{"compound": "trigonal ZrSiC2", "space_group": "P3m1, #156", "method": "SevenNet-l3i5 (machine-learned potential)", "cell volume [Å³]": 216.9, "number of atoms in the cell": 16}
{"compound": "SrGa2P2", "space_group": "R-3m", "method": "r2SCAN50+SOC", "cell volume (hexagonal axes, 15 atoms) [Å³]": 330.1}
{"compound": "monoclinic BaLa2Ga2As4", "space_group": "P21/c, #14", "method": "r2SCAN", "cell volume [Å³]": 1000, "number of formula units Z": 4}
{"compound": "tetragonal TaSe4", "space_group": "P4/mcc, #124", "method": "r2SCAN+rVV10", "cell volume [Å³]": 223.9, "number of formula units Z": 2}
{"compound": "hexagonal manganese bismuthide", "space_group": "P63/mmc, #194", "method": "SevenNet-0 (machine-learned potential)", "cell volume [Å³]": 92.75, "number of atoms in the cell": 4}
{"compound": "rhombohedral Ga3Al2NP4", "space_group": "R3m, #160", "method": "PBEsol", "cell volume (hexagonal axes, Z = 3) [Å³]": 550.6, "volume per atom [Å³]": 18.35}
{"compound": "Mg4RhAg", "space_group": "P4/mmm", "method": "MS-B86bl", "cell volume [Å³]": 110.2, "number of formula units Z": 1}
{"compound": "tetragonal Cs2KMoBrF5", "space_group": "I4mm, #107", "method": "CHGNet 0.3.0+D3(BJ) (machine-learned potential)", "cell volume (20 atoms) [Å³]": 468.0}
{"compound": "YZnNiGe2", "space_group": "I-4m2", "method": "r2SCAN", "cell volume (10 atoms) [Å³]": 167.6}
{"compound": "rhombohedral AuScF4", "space_group": "R-3m, #166", "method": "r2SCAN", "cell volume (hexagonal axes) [Å³]": 242.2, "number of atoms in the cell": 18}
{"compound": "trigonal MgHgSe2", "space_group": "P3m1, #156", "method": "r2SCAN+rVV10", "cell volume (4 atoms) [Å³]": 98.24, "volume per atom [Å³]": 24.56}
{"compound": "Pt", "space_group": "Fm-3m", "method": "PBE", "cell volume (4 atoms) [Å³]": 62.46}
{"compound": "SnGe3SSe3", "space_group": "Pm", "method": "rev-vdW-DF2", "cell volume [Å³]": 190.9, "number of formula units Z": 1}
{"compound": "orthorhombic RbZnCrF6", "space_group": "Imma, #74", "method": "PBE+U", "cell volume (Z = 4) [Å³]": 576.7, "volume per atom [Å³]": 16.02}
{"compound": "tetragonal silicon ditelluride", "space_group": "I4/mcm, #140", "method": "LDA", "cell volume [Å³]": 306.3, "number of atoms in the cell": 12}
{"compound": "VN", "space_group": "P63/mmc", "method": "PBE", "cell volume (8 atoms) [Å³]": 69.41, "volume per atom [Å³]": 8.676}
{"compound": "cubic Rb2AgCrF6", "space_group": "Fm-3m, #225", "method": "SevenNet-0 (machine-learned potential)", "cell volume (40 atoms) [Å³]": 684.1, "volume per atom [Å³]": 17.10}
{"compound": "trigonal SiGe", "space_group": "P-3m1, #164", "method": "PET-OMAD-S (machine-learned potential)", "cell volume (4 atoms) [Å³]": 84.99, "volume per atom [Å³]": 21.25}
{"compound": "orthorhombic Rb2PtAs2", "space_group": "Cmcm, #63", "method": "r2SCAN+rVV10", "cell volume (20 atoms) [Å³]": 577.6}
{"compound": "tetragonal Zr4InBi2", "space_group": "I-42d, #122", "method": "r2SCAN", "cell volume (Z = 4) [Å³]": 674.5}
{"compound": "triclinic Hg2InSe3I", "space_group": "P1, #1", "method": "r2SCAN+rVV10", "cell volume [Å³]": 214.8, "number of atoms in the cell": 7}
{"compound": "orthorhombic lithium trisilicate", "space_group": "Cmc21, #36", "method": "r2SCAN", "cell volume [Å³]": 561.6, "number of atoms in the cell": 48, "volume per atom [Å³]": 11.70}
{"compound": "Ta4AlC3 MAX phase", "method": "r2SCAN", "cell volume [Å³]": 204.2, "number of formula units Z": 2}
{"compound": "trigonal EuCd2P2", "space_group": "P-3m1, #164", "method": "r2SCAN", "cell volume [Å³]": 115.8, "number of formula units Z": 1}